Computed values

Calculations on CuGe2Te4 in #111 with r²SCAN+rVV10 yield a crystal density of 5.81 g/cm^3.
With r2SCAN, we obtain for Mn4Fe2Ga3 in #164 a crystal density of 7.34 g/cm^3, an energy relative to competing phases of 52 meV/atom, an atomisation energy per atom of 3.55 eV/atom and a total density of states (TDOS) at EF of 0.57 per eV per atom.
With r²SCAN+rVV10, we obtain for melt-quenched amorphous In0.56Zn0.28Al0.16O1.36 (remark: a learned potential made the glass) a volumetric mass density of 6.07 g/cm^3.
Calculations on LiCrBr4 in #82 with PBEsol yield a crystal density of 3.623 g/cm^3, an average distance from each atom to its closest neighbor of 2.383 Å, a length of lattice vector a of 6.406 Å, a lattice constant c of 8.455 Å and an avg. NN distance at the Cr site (4 neighbors) of 2.350 Å.
With r²SCAN+U, we obtain for BaSr3Fe2Ti2O12 in #123 a crystal density of 5.56 g/cm^3, an energy relative to competing phases of 16 meV/atom and a total density of states (TDOS) at EF of 0.07 per eV per atom.
With r²SCAN+rVV10, we obtain for ordered TiSe1.5S1.5 in #6 a crystal density of 4.35 g/cm^3, an energy relative to competing phases of 51 meV/atom and an atomisation energy per atom of 4.44 eV/atom.
With r²SCAN+rVV10, we obtain for BaSrLaBiO6 in #2 a crystal density of 6.80 g/cm^3, an energy relative to competing phases of 11 meV/atom and an atomisation energy per atom of 5.46 eV/atom.
Calculations on V12MnAl3 in #47 with r2SCAN yield a crystal density of 5.75 g/cm^3.
Calculations on MgZnGe in #216 with r2SCAN yield a crystal density of 4.85 g/cm^3, an energy relative to competing phases of 92 meV/atom, an atomisation energy per atom of 2.44 eV/atom and a total density of states (TDOS) at EF of 0.14 per eV per atom.
Calculations on melt-quenched amorphous Ga20Ge34Se16Te30 with r²SCAN+rVV10 (remark: a learned potential made the glass) yield a volumetric mass density of 5.24 g/cm^3.
With r2SCAN, we obtain for Ba2Pt4CuGe3 in #115 a crystal density of 10.8 g/cm^3.
With r2SCAN, we obtain for Cu5Ge in #155 a crystal density of 9.02 g/cm^3, an energy relative to competing phases of 5 meV/atom, an atomisation energy per atom of 3.88 eV/atom and a total density of states (TDOS) at EF of 0.29 per eV per atom.
Calculations on SrYAuTe2S in #63 with r²SCAN+rVV10 yield a crystal density of 6.73 g/cm^3.
With r²SCAN+rVV10, we obtain for SrLa2O2 in #139 a crystal density of 4.08 g/cm^3 and an atomisation energy per atom of 5.67 eV/atom.
Calculations on ScGaSi in Cmcm with PBEsol yield a crystal density of 4.66 g/cm^3, an energy relative to competing phases of 67 meV/atom and a total density of states (TDOS) at EF of 0.51 per eV per atom.
Calculations on LaZrN2 in R-3m with r2SCAN yield a crystal density of 7.33 g/cm^3, an energy relative to competing phases of -18 meV/atom, an atomisation energy per atom of 6.56 eV/atom and a total density of states (TDOS) at EF of 0.27 per eV per atom.
With r²SCAN+rVV10, we obtain for melt-quenched amorphous Sn0.31Zn0.3Mg0.24Ga0.15O1.385 (remark: a learned potential made the glass) a volumetric mass density of 5.44 g/cm^3.
Calculations on UFeSi in Pnma (no spin) with r2SCAN yield a crystal density of 11.86 g/cm^3, an atomisation energy per atom of 5.19 eV/atom and a total density of states (TDOS) at EF of 1.515 per eV per atom.
With r2SCAN, we obtain for Li2ZrP2 in #164 a crystal density of 3.249 g/cm^3, an average distance from each atom to its closest neighbor of 2.489 Å, a length of lattice vector a of 3.866 Å, a lattice constant c of 6.596 Å and an avg. NN distance at the Li site (4 neighbors) of 2.486 Å.
Calculations on Sm11Rh4Hg9 in #65 with r2SCAN yield a crystal density of 10.94 g/cm^3, an energy relative to competing phases of -46 meV/atom and a total density of states (TDOS) at EF of 0.65 per eV per atom.
With r2SCAN, we obtain for Pb2Mo2NO5 in #123 a crystal density of 9.152 g/cm^3, an average distance from each atom to its closest neighbor of 2.145 Å, a length of lattice vector a of 3.972 Å, a lattice constant c of 8.056 Å and an avg. NN distance at the Pb site (12 neighbors) of 2.822 Å.
With r²SCAN+rVV10, we obtain for BeAlB in #216 a crystal density of 2.57 g/cm^3, an energy relative to competing phases of -31 meV/atom and an atomisation energy per atom of 4.73 eV/atom.
With r²SCAN+rVV10, we obtain for melt-quenched amorphous Ge14Se75Te11 (remark: a learned potential made the glass) a mass per unit volume of 4.422 g/cm^3, an elastic modulus of 14.548 GPa, a mean coordination number (MCN) of 2.297, an average bond length of 2.416 Å and a formation energy relative to the pure elements of -0.034 eV/atom.
With r2SCAN, we obtain for TmZr2 in #191 a crystal density of 7.82 g/cm^3 and a total density of states (TDOS) at EF of 0.97 per eV per atom.
Calculations on amorphous Fe76P15B9 with r2SCAN (remark: a learned potential made the glass) yield a volumetric mass density of 7.10 g/cm^3.
With r2SCAN, we obtain for ordered Ge0.75Si0.25O2 in #154 a crystal density of 3.88 g/cm^3, an energy relative to competing phases of 51 meV/atom and an atomisation energy per atom of 5.32 eV/atom.
Calculations on ZrNi2Cu3 in #44 with r2SCAN yield a crystal density of 8.65 g/cm^3, an energy relative to competing phases of 10 meV/atom, an atomisation energy per atom of 4.68 eV/atom and a total density of states (TDOS) at EF of 0.69 per eV per atom.
With r2SCAN, we obtain for SrRhSi2 in #63 a crystal density of 5.13 g/cm^3.
With r²SCAN+rVV10, we obtain for Ba2Bi2OSe4 in P21/m a crystal density of 6.57 g/cm^3, an energy relative to competing phases of 32 meV/atom and an atomisation energy per atom of 4.08 eV/atom.
Calculations on CuPt3O6 in Cmmm with r2SCAN (remark: elastically unstable) yield a crystal density of 11.1 g/cm^3.
Calculations on melt-quenched amorphous Zr0.6Y0.4O1.8 with r²SCAN+rVV10 (remark: a learned potential made the glass) yield a mass per unit volume of 5.392 g/cm^3, an elastic modulus of 128.245 GPa, a ⟨CN_cation⟩ of 6.495, an average bond length of 2.203 Å and a formation energy relative to the pure elements of -3.746 eV/atom.
With r²SCAN+rVV10, we obtain for melt-quenched amorphous Zr0.77Ti0.23O2 (remark: a learned potential made the glass) a volumetric mass density of 5.29 g/cm^3.